{"compound": "21H-SiC", "space_group": "P3m1", "method": "r²SCAN", "remark": "signs depend on the cell's orientation", "lattice contribution to the linear electro-optic coefficient r33 [pm/V]": 0.65, "lattice contribution to the linear electro-optic coefficient r13 [pm/V]": -0.26, "lattice contribution to the linear electro-optic coefficient r51 [pm/V]": -0.25, "lattice contribution to the linear electro-optic coefficient r22 [pm/V]": 0.05}
{"compound": "HgGeSe", "space_group": "Pmn21, No. 31", "method": "r²SCAN and r²SCAN+rVV10", "remark": "signs depend on the cell's orientation", "lattice contribution to the linear electro-optic coefficient r33 [pm/V]": 7.16, "lattice contribution to the linear electro-optic coefficient r13 [pm/V]": 2.45, "lattice contribution to the linear electro-optic coefficient r23 [pm/V]": 0.61, "lattice contribution to the linear electro-optic coefficient r42 [pm/V]": 0.22, "lattice contribution to the linear electro-optic coefficient r51 [pm/V]": -0.30}
{"compound": "In2TeO6", "space_group": "P321, No. 150", "method": "r²SCAN", "remark": "signs depend on the cell's orientation", "lattice contribution to the linear electro-optic coefficient r41 [pm/V]": -0.45, "lattice contribution to the linear electro-optic coefficient r11 [pm/V]": 0.07}
{"compound": "CaSc2TiO6", "space_group": "R3", "method": "r²SCAN", "remark": "signs depend on the cell's orientation", "lattice contribution to the linear electro-optic coefficient r11 [pm/V]": -2.81, "lattice contribution to the linear electro-optic coefficient r33 [pm/V]": -2.59, "lattice contribution to the linear electro-optic coefficient r51 [pm/V]": -2.22, "lattice contribution to the linear electro-optic coefficient r13 [pm/V]": -1.56, "lattice contribution to the linear electro-optic coefficient r22 [pm/V]": 0.27, "lattice contribution to the linear electro-optic coefficient r41 [pm/V]": -0.32}
{"compound": "Ag3PdF7", "space_group": "Cm", "method": "r²SCAN", "remark": "signs depend on the cell's orientation", "lattice contribution to the linear electro-optic coefficient r51 [pm/V]": 0.37, "lattice contribution to the linear electro-optic coefficient r31 [pm/V]": 2.99, "lattice contribution to the linear electro-optic coefficient r33 [pm/V]": 1.62, "lattice contribution to the linear electro-optic coefficient r21 [pm/V]": 2.79, "lattice contribution to the linear electro-optic coefficient r62 [pm/V]": 2.46, "lattice contribution to the linear electro-optic coefficient r13 [pm/V]": 3.90}
{"compound": "Sr3Ta6Si4O26", "space_group": "P-62m, No. 189", "method": "r²SCAN", "remark": "signs depend on the cell's orientation", "lattice contribution to the linear electro-optic coefficient r11 [pm/V]": -0.03}
{"compound": "ZnGe(SO4)3", "space_group": "R3c, No. 161", "method": "r²SCAN", "remark": "signs depend on the cell's orientation", "lattice contribution to the linear electro-optic coefficient r33 [pm/V]": -0.19, "lattice contribution to the linear electro-optic coefficient r22 [pm/V]": 0.07, "lattice contribution to the linear electro-optic coefficient r13 [pm/V]": 0.29, "lattice contribution to the linear electro-optic coefficient r51 [pm/V]": -0.16}
{"compound": "InAlS3", "space_group": "Cmc21, No. 36", "method": "r²SCAN and r²SCAN+rVV10", "remark": "signs depend on the cell's orientation", "lattice contribution to the linear electro-optic coefficient r33 [pm/V]": -1.39, "lattice contribution to the linear electro-optic coefficient r23 [pm/V]": 0.65, "lattice contribution to the linear electro-optic coefficient r51 [pm/V]": 0.24, "lattice contribution to the linear electro-optic coefficient r13 [pm/V]": -0.59, "lattice contribution to the linear electro-optic coefficient r42 [pm/V]": 0.14}
{"compound": "InPSe3S", "space_group": "P1, No. 1", "method": "r²SCAN and r²SCAN+rVV10", "remark": "signs depend on the cell's orientation", "lattice contribution to the linear electro-optic coefficient r52 [pm/V]": 2.15, "lattice contribution to the linear electro-optic coefficient r41 [pm/V]": 1.87, "lattice contribution to the linear electro-optic coefficient r51 [pm/V]": -1.40, "lattice contribution to the linear electro-optic coefficient r63 [pm/V]": 0.93, "lattice contribution to the linear electro-optic coefficient r13 [pm/V]": -0.85, "lattice contribution to the linear electro-optic coefficient r23 [pm/V]": 0.93}
{"compound": "LiSiBO4", "space_group": "I-4, No. 82", "method": "r²SCAN", "remark": "signs depend on the cell's orientation", "lattice contribution to the linear electro-optic coefficient r63 [pm/V]": -0.60, "lattice contribution to the linear electro-optic coefficient r13 [pm/V]": -0.26, "lattice contribution to the linear electro-optic coefficient r51 [pm/V]": -0.22, "lattice contribution to the linear electro-optic coefficient r41 [pm/V]": -0.26}
{"compound": "MgHgSe2", "space_group": "Cm, No. 8", "method": "r²SCAN and r²SCAN+rVV10", "remark": "signs depend on the cell's orientation", "lattice contribution to the linear electro-optic coefficient r11 [pm/V]": 5.08, "lattice contribution to the linear electro-optic coefficient r42 [pm/V]": -5.44, "lattice contribution to the linear electro-optic coefficient r23 [pm/V]": -2.81, "lattice contribution to the linear electro-optic coefficient r31 [pm/V]": -2.39, "lattice contribution to the linear electro-optic coefficient r62 [pm/V]": -2.17, "lattice contribution to the linear electro-optic coefficient r21 [pm/V]": -1.92}
{"compound": "SrB4O7", "space_group": "Pmn21", "method": "r²SCAN", "remark": "signs depend on the cell's orientation", "lattice contribution to the linear electro-optic coefficient r13 [pm/V]": -0.43, "lattice contribution to the linear electro-optic coefficient r51 [pm/V]": -0.19, "lattice contribution to the linear electro-optic coefficient r23 [pm/V]": -0.23, "lattice contribution to the linear electro-optic coefficient r42 [pm/V]": -0.07, "lattice contribution to the linear electro-optic coefficient r33 [pm/V]": -0.49}
{"compound": "ScIn2AlO6", "space_group": "R3, No. 146", "method": "r²SCAN", "remark": "signs depend on the cell's orientation", "lattice contribution to the linear electro-optic coefficient r33 [pm/V]": -3.66, "lattice contribution to the linear electro-optic coefficient r13 [pm/V]": -1.97, "lattice contribution to the linear electro-optic coefficient r11 [pm/V]": 0.85, "lattice contribution to the linear electro-optic coefficient r51 [pm/V]": -0.07, "lattice contribution to the linear electro-optic coefficient r41 [pm/V]": -0.03, "lattice contribution to the linear electro-optic coefficient r22 [pm/V]": 0.21}
{"compound": "triclinic hilgardite (Ca2B5O9Cl·H2O)", "space_group": "P1, No. 1", "method": "r²SCAN", "remark": "signs depend on the cell's orientation", "lattice contribution to the linear electro-optic coefficient r51 [pm/V]": -2.15, "lattice contribution to the linear electro-optic coefficient r61 [pm/V]": -1.72, "lattice contribution to the linear electro-optic coefficient r13 [pm/V]": -0.76, "lattice contribution to the linear electro-optic coefficient r42 [pm/V]": -0.73, "lattice contribution to the linear electro-optic coefficient r11 [pm/V]": -0.53, "lattice contribution to the linear electro-optic coefficient r23 [pm/V]": -0.65}
{"compound": "Zn2Si2SbAs3", "space_group": "C2, No. 5", "method": "r²SCAN", "remark": "signs depend on the cell's orientation", "lattice contribution to the linear electro-optic coefficient r32 [pm/V]": -0.30, "lattice contribution to the linear electro-optic coefficient r43 [pm/V]": -0.37, "lattice contribution to the linear electro-optic coefficient r41 [pm/V]": -0.16, "lattice contribution to the linear electro-optic coefficient r52 [pm/V]": -0.32, "lattice contribution to the linear electro-optic coefficient r63 [pm/V]": -0.31, "lattice contribution to the linear electro-optic coefficient r61 [pm/V]": 0.57}
{"compound": "GaSbO4", "space_group": "I41md", "method": "r²SCAN", "remark": "signs depend on the cell's orientation", "lattice contribution to the linear electro-optic coefficient r33 [pm/V]": 0.40, "lattice contribution to the linear electro-optic coefficient r13 [pm/V]": 0.41, "lattice contribution to the linear electro-optic coefficient r51 [pm/V]": -0.08}
{"compound": "Sr4GeTe5", "space_group": "I4, No. 79", "method": "r²SCAN and r²SCAN+rVV10", "remark": "signs depend on the cell's orientation", "lattice contribution to the linear electro-optic coefficient r51 [pm/V]": -10.3, "lattice contribution to the linear electro-optic coefficient r33 [pm/V]": -2.85, "lattice contribution to the linear electro-optic coefficient r13 [pm/V]": -0.46, "lattice contribution to the linear electro-optic coefficient r41 [pm/V]": 1.13}
{"compound": "LaSeF", "space_group": "P-6m2, No. 187", "method": "r²SCAN", "remark": "signs depend on the cell's orientation", "lattice contribution to the linear electro-optic coefficient r22 [pm/V]": -3.08}
{"compound": "SrZrSi2O7", "space_group": "C2", "method": "r²SCAN", "remark": "signs depend on the cell's orientation", "lattice contribution to the linear electro-optic coefficient r41 [pm/V]": 2.17, "lattice contribution to the linear electro-optic coefficient r43 [pm/V]": -1.64, "lattice contribution to the linear electro-optic coefficient r32 [pm/V]": -1.30, "lattice contribution to the linear electro-optic coefficient r22 [pm/V]": 0.60, "lattice contribution to the linear electro-optic coefficient r52 [pm/V]": 0.47, "lattice contribution to the linear electro-optic coefficient r63 [pm/V]": 0.31}
{"compound": "SrZnOTe", "space_group": "P63mc", "method": "r²SCAN", "remark": "signs depend on the cell's orientation", "lattice contribution to the linear electro-optic coefficient r33 [pm/V]": 1.47, "lattice contribution to the linear electro-optic coefficient r51 [pm/V]": 0.81, "lattice contribution to the linear electro-optic coefficient r13 [pm/V]": 0.41}
{"compound": "CoSi3P3", "space_group": "P21, No. 4", "method": "r²SCAN", "remark": "signs depend on the cell's orientation", "lattice contribution to the linear electro-optic coefficient r22 [pm/V]": -0.27, "lattice contribution to the linear electro-optic coefficient r41 [pm/V]": -0.06, "lattice contribution to the linear electro-optic coefficient r63 [pm/V]": -0.03, "lattice contribution to the linear electro-optic coefficient r52 [pm/V]": -0.01, "lattice contribution to the linear electro-optic coefficient r12 [pm/V]": 0.11, "lattice contribution to the linear electro-optic coefficient r43 [pm/V]": 0.04}
{"compound": "LaYCu2O2Te2", "space_group": "P4mm, No. 99", "method": "r²SCAN", "remark": "signs depend on the cell's orientation", "lattice contribution to the linear electro-optic coefficient r13 [pm/V]": 1.14, "lattice contribution to the linear electro-optic coefficient r33 [pm/V]": -0.33, "lattice contribution to the linear electro-optic coefficient r51 [pm/V]": -0.71}
{"compound": "Te2SO7", "space_group": "Pmn21, No. 31", "method": "r²SCAN and r²SCAN+rVV10", "remark": "signs depend on the cell's orientation", "lattice contribution to the linear electro-optic coefficient r33 [pm/V]": -9.25, "lattice contribution to the linear electro-optic coefficient r23 [pm/V]": -5.60, "lattice contribution to the linear electro-optic coefficient r13 [pm/V]": -4.81, "lattice contribution to the linear electro-optic coefficient r42 [pm/V]": -2.19, "lattice contribution to the linear electro-optic coefficient r51 [pm/V]": 0.77}
{"compound": "Mg3CdTe4", "space_group": "P-43m, No. 215", "method": "r²SCAN and r²SCAN+rVV10", "remark": "signs depend on the cell's orientation", "lattice contribution to the linear electro-optic coefficient r41 [pm/V]": -0.22}
{"compound": "MgZnS2", "space_group": "R3m, No. 160", "method": "r²SCAN", "remark": "signs depend on the cell's orientation", "lattice contribution to the linear electro-optic coefficient r22 [pm/V]": -0.15, "lattice contribution to the linear electro-optic coefficient r33 [pm/V]": -0.03, "lattice contribution to the linear electro-optic coefficient r13 [pm/V]": -0.09, "lattice contribution to the linear electro-optic coefficient r51 [pm/V]": 0.09}
{"compound": "Be2Si2AsP3", "space_group": "C2, No. 5", "method": "r²SCAN", "remark": "signs depend on the cell's orientation", "lattice contribution to the linear electro-optic coefficient r41 [pm/V]": 0.12, "lattice contribution to the linear electro-optic coefficient r52 [pm/V]": 0.15, "lattice contribution to the linear electro-optic coefficient r12 [pm/V]": -0.24, "lattice contribution to the linear electro-optic coefficient r61 [pm/V]": -0.27, "lattice contribution to the linear electro-optic coefficient r63 [pm/V]": 0.17, "lattice contribution to the linear electro-optic coefficient r43 [pm/V]": 0.20}
{"compound": "Sr9As4S15", "space_group": "R3m", "method": "r²SCAN and r²SCAN+rVV10", "remark": "signs depend on the cell's orientation", "lattice contribution to the linear electro-optic coefficient r33 [pm/V]": 2.19, "lattice contribution to the linear electro-optic coefficient r51 [pm/V]": 1.12, "lattice contribution to the linear electro-optic coefficient r13 [pm/V]": 0.83, "lattice contribution to the linear electro-optic coefficient r22 [pm/V]": 0.48}
{"compound": "BiIrSe", "space_group": "P213", "method": "r²SCAN", "remark": "signs depend on the cell's orientation", "lattice contribution to the linear electro-optic coefficient r41 [pm/V]": 0.15}
{"compound": "Nowotny–Juza LiMgAs", "method": "r²SCAN", "remark": "signs depend on the cell's orientation", "lattice contribution to the linear electro-optic coefficient r41 [pm/V]": 0.39}